According to DFT-PBEsol, Lu2ScInN4 (space group R3m) has a harmonic average of the effective mass of holes over crystal directions of 0.402 m_0.

At the GLLB-SC level, fluorite CdF2 shows a harmonic average of the effective mass of holes over crystal directions of 1.042 m_0.

At the DFT-PBEsol level, cubic ZrOS shows a harmonic average of the effective mass of holes over crystal directions of 0.627 m_0, a modulus of rigidity (Hill average) of 54.61 GPa, a VRH Young's modulus of 145.4 GPa, an elastic tensor component C11 of 211.2 GPa and an elastic tensor component C12 of 110.2 GPa.

According to SCAN, CsAu3S2 (space group P-3m1) has a harmonic average of the effective mass of holes over crystal directions of 0.567 m_0.

At the DFT (LDA) level, HfZrO4 (space group Pmmn) (ε_[100] = -1%, uniaxial) (remark: doubtful) shows a harmonic average of the effective mass of holes over crystal directions of 1.143 m_0.

At the TASK level, HfSiC2 (space group P3m1) (biaxially strained by +1.6% in the (0001) plane) (remark: doubtful) shows a harmonic average of the effective mass of holes over crystal directions of 4.660 m_0.

At the DFT-PBE level, ScGaN2 (space group P3m1) (biaxially strained by -1% in the (0001) plane) shows a harmonic average of the effective mass of holes over crystal directions of 2.610 m_0.

At the DFT-PBE level, Na3LiH4 (space group Pm-3m) shows a harmonic average of the effective mass of holes over crystal directions of 1.030 m_0, a modulus of rigidity (Hill average) of 21.86 GPa, a VRH Young's modulus of 50.84 GPa, a maximum zone-centre phonon frequency ω_max of the modelled cell of 904.1 cm⁻¹, a Voigt-Reuss-Hill Poisson ratio ν_VRH of 0.163 and a polycrystalline P-wave velocity of 6.483 km/s.

At the DFT-r2SCAN level, Hf3GeO8 (space group Cmmm) (at a pressure of 9 GPa) (remark: doubtful) shows a harmonic average of the effective mass of holes over crystal directions of 0.856 m_0.

When CdSe (P63mc) is measured, the hole mass is 0.6 m_e. According to rSCAN, cadmoselite (CdSe) has a harmonic average of the effective mass of holes over crystal directions of 0.261 m_0.

According to PW91, NaYSe2 (space group R-3m) has a harmonic average of the effective mass of holes over crystal directions of 0.431 m_0.

At the WC level, Cs2AgSbCl6 double perovskite (space group Fm-3m) (biaxially strained by +2.4% in the (111) plane) shows a harmonic average of the effective mass of holes over crystal directions of 0.360 m_0, a strain energy of 3.949 meV per atom and an average in-plane stress (σ_xx + σ_yy)/2 (tensile > 0) of 0.875 GPa.

In the lab, unstrained GaAs (F-43m) shows a hole mass of 0.47 m_e (averaged mass). According to GLLB-SC, zincblende GaAs (space group F-43m) (ε_[001] = +1.5%, uniaxial) has a harmonic average of the effective mass of holes over crystal directions of 0.088 m_0.

According to DFT-PBEsol, HfZrSi2O8 (space group I-4m2) has a harmonic average of the effective mass of holes over crystal directions of 2.338 m_0, a maximum zone-centre phonon frequency ω_max of the modelled cell of 1008 cm⁻¹ and an enthalpy of mixing ΔH_mix from the I41/amd end members HfSiO4 and ZrSiO4 of 0.502 meV per atom.

According to optB88-vdW, chalcopyrite LiGaTe2 has a harmonic average of the effective mass of holes over crystal directions of 0.316 m_0.

According to DFT-r2SCAN, In2GaN3 (space group P-3m1) has a harmonic average of the effective mass of holes over crystal directions of 0.603 m_0.

At the PBE+D3 level, Mg3ZnSe4 (space group Cm) shows a harmonic average of the effective mass of holes over crystal directions of 0.459 m_0 and an enthalpy of mixing ΔH_mix from the P63mc end members ZnSe and MgSe of 7.649 meV per atom.

According to r2SCAN+rVV10, Mo2WSn6 (space group C222) (remark: doubtful: the gap is so narrow that the bands may be inverted) has a harmonic average of the effective mass of holes over crystal directions of 0.677 m_0.

At the rev-vdW-DF2 level, Mo4SSeTe6 (space group Pm) (ε_[010] = -0.75%, uniaxial) shows a harmonic average of the effective mass of holes over crystal directions of 2.439 m_0, a strain energy of 0.595 meV per atom and an applied uniaxial stress (σ > 0 for tension) of -1.007 GPa.

At the DFT-r2SCAN level, BN (space group F-43m) (-1% biaxial strain in the (111) plane) shows a harmonic average of the effective mass of holes over crystal directions of 0.502 m_0, a strain energy of 4.361 meV per atom and an average in-plane stress (σ_xx + σ_yy)/2 (tensile > 0) of -11.34 GPa.

According to DFT-r2SCAN, tetragonal PbTiO3 (space group P4mm) (at a pressure of 8 GPa) has a harmonic average of the effective mass of holes over crystal directions of 0.459 m_0.

At the DFT-r2SCAN level, LuVS4 (space group I4_1/amd) shows a harmonic average of the effective mass of holes over crystal directions of 1.135 m_0.

According to mBJ, ζ-Nb2O5 has a harmonic average of the effective mass of holes over crystal directions of 4.913 m_0.

According to DFT (LDA), PtS (space group P42/mmc) (-0.75% uniaxial strain along [001]) (remark: doubtful) has a harmonic average of the effective mass of holes over crystal directions of 0.327 m_0.